Simulation summary

Within PBEsol+DMFT at 600 K with a fixed double counting, paramagnetic, YCo₄P₂ (P4₂/mnm) (double counting: fixed, kelvin: 600) is found to have a paramagnet's gap by DMFT of 0.0 eV, a mass enhancement by DMFT of 1.6, an electronic heat capacity coefficient γ by DMFT, per formula unit of 32.5 mJ/(mol K²), a paramagnet's largest lasting local moment along one axis by DMFT of 0.3 μB and a largest instantaneous local moment along one axis by DMFT of 1.47 μB. CsTi2Po2O (P4/mmm) (double counting: fixed, kelvin: 600) was studied in PBEsol+DMFT at 600 K with a fixed double counting, paramagnetic, where its paramagnet's gap by DMFT equals 0.0 eV, its mass enhancement by DMFT equals 1.5, its electronic heat capacity coefficient γ by DMFT, per formula unit equals 11.3 mJ/(mol K²), its paramagnet's largest lasting local moment along one axis by DMFT equals 0.4 μB and its largest instantaneous local moment along one axis by DMFT equals 1.59 μB. Within PBEsol+DMFT at 600 K with a fixed double counting, paramagnetic, VCrRh₆ (P6̄m2) (double counting: fixed, kelvin: 600) is found to have a paramagnet's gap by DMFT of 0.0 eV, a mass enhancement by DMFT of 1.4, an electronic heat capacity coefficient γ by DMFT, per formula unit of 20.9 mJ/(mol K²), a lasting local moment by DMFT of 0.9 μB and an instantaneous local moment by DMFT of 2.41 μB. Li₅V₃O₈ (R3̄m) (double counting: following, kelvin: 600) was studied in PBEsol+DMFT at 600 K, paramagnetic, where its paramagnet's gap by DMFT equals 0.0 eV, its paramagnet's largest lasting local moment along one axis by DMFT equals 0.9 μB and its largest instantaneous local moment along one axis by DMFT equals 1.69 μB. Within PBEsol+DMFT at 600 K with U = 7.3 eV, paramagnetic, vanadyl dichloride (VOCl₂) (Imm2) (u: 7.3, double counting: following, kelvin: 600) is found to have a paramagnet's gap by DMFT of 0.7 eV, a paramagnet's largest lasting local moment along one axis by DMFT of 1.1 μB and a largest instantaneous local moment along one axis by DMFT of 1.66 μB. Ni2VSe4 (C2/m) (double counting: fixed, kelvin: 600) was studied in PBEsol+DMFT at 600 K with a fixed double counting, paramagnetic, where its paramagnet's gap by DMFT equals 0.0 eV, its mass enhancement by DMFT equals 1.7, its electronic heat capacity coefficient γ by DMFT, per formula unit equals 24.7 mJ/(mol K²), its paramagnet's largest lasting local moment along one axis by DMFT equals 1.0 μB and its largest instantaneous local moment along one axis by DMFT equals 2.12 μB. Within PBEsol+DMFT at 600 K, paramagnetic, KYCo2O5 (P4/mmm) (double counting: following, kelvin: 600) is found to have a paramagnet's gap by DMFT of 1.8 eV, a paramagnet's largest lasting local moment along one axis by DMFT of 3.6 μB and a largest instantaneous local moment along one axis by DMFT of 3.68 μB. Within PBEsol+DMFT at 600 K, paramagnetic, MnCr₂Se₄ (Fd3̄m) (double counting: following, kelvin: 600) is found to have a paramagnet's gap by DMFT of 0.9 eV, a paramagnet's largest lasting local moment along one axis by DMFT of 4.7 μB and a largest instantaneous local moment along one axis by DMFT of 4.76 μB. Within PBEsol+DMFT at 600 K with a fixed double counting, paramagnetic, KLiNiSe₂ (I4̄m2) (double counting: fixed, kelvin: 600) is found to have a paramagnet's gap by DMFT of 0.0 eV, a mass enhancement by DMFT of 1.7, an electronic heat capacity coefficient γ by DMFT, per formula unit of 18.0 mJ/(mol K²), a paramagnet's largest lasting local moment along one axis by DMFT of 0.5 μB and a largest instantaneous local moment along one axis by DMFT of 1.12 μB. Within PBEsol+DMFT at 600 K with a fixed double counting, paramagnetic, Hg₂Pd₃VS₆ (P3̄m1) (double counting: fixed, kelvin: 600) is found to have a paramagnet's gap by DMFT of 0.0 eV, a mass enhancement by DMFT of 3.6, an electronic heat capacity coefficient γ by DMFT, per formula unit of 61.7 mJ/(mol K²), a paramagnet's largest lasting local moment along one axis by DMFT of 2.0 μB and a largest instantaneous local moment along one axis by DMFT of 2.42 μB. YFe₄As₂ (Pnnm) (double counting: fixed, kelvin: 600) was studied in PBEsol+DMFT at 600 K with a fixed double counting, paramagnetic, where its paramagnet's gap by DMFT equals 0.0 eV, its mass enhancement by DMFT equals 3.9, its electronic heat capacity coefficient γ by DMFT, per formula unit equals 172.0 mJ/(mol K²), its paramagnet's largest lasting local moment along one axis by DMFT equals 1.8 μB and its largest instantaneous local moment along one axis by DMFT equals 2.32 μB. CrFeAs₂ (P2₁/m) (double counting: fixed, kelvin: 600) was studied in PBEsol+DMFT at 600 K with a fixed double counting, paramagnetic, where its paramagnet's gap by DMFT equals 0.0 eV, its lasting local moment by DMFT equals 2.7 μB and its instantaneous local moment by DMFT equals 3.18 μB. TcMnAs (P6̄2m) (double counting: fixed, kelvin: 600) was studied in PBEsol+DMFT at 600 K with a fixed double counting, paramagnetic, where its paramagnet's gap by DMFT equals 0.0 eV, its paramagnet's largest lasting local moment along one axis by DMFT equals 3.5 μB and its largest instantaneous local moment along one axis by DMFT equals 3.63 μB. Within PBEsol+DMFT at 1200 K with a fixed double counting, paramagnetic, Fe₇Al (Im3̄m) (double counting: fixed, kelvin: 1200) is found to have a paramagnet's gap by DMFT of 0.0 eV, a paramagnet's largest lasting local moment along one axis by DMFT of 2.1 μB and a largest instantaneous local moment along one axis by DMFT of 2.49 μB. Within PBEsol+DMFT at 600 K with a fixed double counting, paramagnetic, Ni₂Te (P3̄m1) (double counting: fixed, kelvin: 600) is found to have a paramagnet's gap by DMFT of 0.0 eV, a mass enhancement by DMFT of 1.5, an electronic heat capacity coefficient γ by DMFT, per formula unit of 6.7 mJ/(mol K²), a paramagnet's largest lasting local moment along one axis by DMFT of 0.1 μB and a largest instantaneous local moment along one axis by DMFT of 0.99 μB. Within PBEsol+DMFT at 600 K with a fixed double counting, paramagnetic, YFe2Si2 (I4/mmm) (double counting: fixed, kelvin: 600) is found to have a paramagnet's gap by DMFT of 0.0 eV, a mass enhancement by DMFT of 2.6, an electronic heat capacity coefficient γ by DMFT, per formula unit of 41.8 mJ/(mol K²), a paramagnet's largest lasting local moment along one axis by DMFT of 1.3 μB and a largest instantaneous local moment along one axis by DMFT of 2.07 μB. Within PBEsol+DMFT at 600 K with a fixed double counting, paramagnetic, Ti₂CoNi (Fm3̄m) (double counting: fixed, kelvin: 600) is found to have a paramagnet's gap by DMFT of 0.0 eV, a mass enhancement by DMFT of 1.4, an electronic heat capacity coefficient γ by DMFT, per formula unit of 15.1 mJ/(mol K²), a paramagnet's largest lasting local moment along one axis by DMFT of 0.4 μB and a largest instantaneous local moment along one axis by DMFT of 1.64 μB. Within PBEsol+DMFT at 600 K, paramagnetic, CsMg₂Mn₂As₃ (P4mm) (double counting: following, kelvin: 600) is found to have a paramagnet's gap by DMFT of 1.0 eV, a paramagnet's largest lasting local moment along one axis by DMFT of 4.7 μB and a largest instantaneous local moment along one axis by DMFT of 4.70 μB. Ti₆Mn₇H₂ (C2/m) (double counting: fixed, kelvin: 600) was studied in PBEsol+DMFT at 600 K with a fixed double counting, paramagnetic, where its paramagnet's gap by DMFT equals 0.0 eV, its mass enhancement by DMFT equals 1.9, its electronic heat capacity coefficient γ by DMFT, per formula unit equals 84.4 mJ/(mol K²), its paramagnet's largest lasting local moment along one axis by DMFT equals 1.1 μB and its largest instantaneous local moment along one axis by DMFT equals 2.42 μB. Within PBEsol+DMFT at 600 K, paramagnetic, iron(III) tantalate (FeTaO₄) (I4₁md) (double counting: following, kelvin: 600) is found to have a paramagnet's gap by DMFT of 2.9 eV, a paramagnet's largest lasting local moment along one axis by DMFT of 4.7 μB and a largest instantaneous local moment along one axis by DMFT of 4.73 μB. LiV₃O₆ (Pnnm) (double counting: fixed, kelvin: 600) was studied in PBEsol+DMFT at 600 K with a fixed double counting, paramagnetic, where its paramagnet's gap by DMFT equals 0.0 eV, its mass enhancement by DMFT equals 2.4, its electronic heat capacity coefficient γ by DMFT, per formula unit equals 77.6 mJ/(mol K²), its paramagnet's largest lasting local moment along one axis by DMFT equals 0.9 μB and its largest instantaneous local moment along one axis by DMFT equals 1.73 μB. Within PBEsol+DMFT at 600 K with a fixed double counting, paramagnetic, TiFeAs (P4/nmm) (double counting: fixed, kelvin: 600) is found to have a paramagnet's gap by DMFT of 0.0 eV, a mass enhancement by DMFT of 1.5, an electronic heat capacity coefficient γ by DMFT, per formula unit of 11.5 mJ/(mol K²), a paramagnet's largest lasting local moment along one axis by DMFT of 0.5 μB and a largest instantaneous local moment along one axis by DMFT of 1.78 μB. Cs₂AgCrI₆ (Fm3̄m) (u: 4.2, double counting: following, kelvin: 600) was studied in PBEsol+DMFT at 600 K with U = 4.2 eV, paramagnetic, where its paramagnet's gap by DMFT equals 0.7 eV, its paramagnet's largest lasting local moment along one axis by DMFT equals 3.5 μB and its largest instantaneous local moment along one axis by DMFT equals 3.65 μB. Within PBEsol+DMFT at 600 K with a fixed double counting, paramagnetic, Co₃Ni₂Pt (C2/m) (double counting: fixed, kelvin: 600) is found to have a paramagnet's gap by DMFT of 0.0 eV, a mass enhancement by DMFT of 2.3, an electronic heat capacity coefficient γ by DMFT, per formula unit of 101.3 mJ/(mol K²), a paramagnet's largest lasting local moment along one axis by DMFT of 1.1 μB and a largest instantaneous local moment along one axis by DMFT of 1.71 μB. MgTi₄MnBi₂ (I4/mcm) (double counting: fixed, kelvin: 600) was studied in PBEsol+DMFT at 600 K with a fixed double counting, paramagnetic, where its paramagnet's gap by DMFT equals 0.0 eV, its mass enhancement by DMFT equals 1.5, its electronic heat capacity coefficient γ by DMFT, per formula unit equals 43.9 mJ/(mol K²), its paramagnet's largest lasting local moment along one axis by DMFT equals 0.9 μB and its largest instantaneous local moment along one axis by DMFT equals 2.25 μB. Within PBEsol+DMFT at 600 K with a fixed double counting, paramagnetic, LiNi3 (Imm2) (double counting: fixed, kelvin: 600) is found to have a paramagnet's gap by DMFT of 0.0 eV, a mass enhancement by DMFT of 2.1, an electronic heat capacity coefficient γ by DMFT, per formula unit of 42.9 mJ/(mol K²), a paramagnet's largest lasting local moment along one axis by DMFT of 0.3 μB and a largest instantaneous local moment along one axis by DMFT of 1.01 μB. MnSi(BO3)2 (R-3) (double counting: following, kelvin: 600) was studied in PBEsol+DMFT at 600 K with no U on the anions, paramagnetic, where its paramagnet's gap by DMFT equals 4.9 eV, its paramagnet's largest lasting local moment along one axis by DMFT equals 4.8 μB and its largest instantaneous local moment along one axis by DMFT equals 4.86 μB. VCo₅Pt₂ (Pmmn) was studied in PBEsol+DMFT at 600 K with a fixed double counting, paramagnetic, where its paramagnet's gap by DMFT equals 0.0 eV, its mass enhancement by DMFT equals 2.0, its electronic heat capacity coefficient γ by DMFT, per formula unit equals 85.3 mJ/(mol K²), its largest instantaneous local moment along one axis by DMFT equals 1.89 μB and its paramagnet's largest lasting local moment along one axis by DMFT equals 1.0 μB. Within PBEsol+DMFT at 600 K with a fixed double counting, paramagnetic, ScZr₇Co₁₆In₈ (Fm3̄m) (double counting: fixed, kelvin: 600) is found to have a paramagnet's gap by DMFT of 0.0 eV, a mass enhancement by DMFT of 2.1, an electronic heat capacity coefficient γ by DMFT, per formula unit of 259.3 mJ/(mol K²), a paramagnet's largest lasting local moment along one axis by DMFT of 0.5 μB and a largest instantaneous local moment along one axis by DMFT of 1.49 μB. VReFe₂ (F4̄3m) (double counting: fixed, kelvin: 600) was studied in PBEsol+DMFT at 600 K with a fixed double counting, paramagnetic, where its paramagnet's gap by DMFT equals 0.0 eV, its paramagnet's largest lasting local moment along one axis by DMFT equals 1.6 μB and its largest instantaneous local moment along one axis by DMFT equals 2.26 μB. Within PBEsol+DMFT at 600 K, paramagnetic, SrMnAsF (P4/nmm) (double counting: following, kelvin: 600) is found to have a paramagnet's gap by DMFT of 1.2 eV, a paramagnet's largest lasting local moment along one axis by DMFT of 4.6 μB and a largest instantaneous local moment along one axis by DMFT of 4.60 μB. Within PBEsol+DMFT at 600 K with a fixed double counting, paramagnetic, Ni2VSn (I4/mmm) (double counting: fixed, kelvin: 600) is found to have a paramagnet's gap by DMFT of 0.0 eV, a mass enhancement by DMFT of 2.0, an electronic heat capacity coefficient γ by DMFT, per formula unit of 20.0 mJ/(mol K²), a paramagnet's largest lasting local moment along one axis by DMFT of 1.2 μB and a largest instantaneous local moment along one axis by DMFT of 2.22 μB.